Simulation summary

AlSiS in R-3m by r2SCAN+D4 -> computed least direct gap 1.90 eV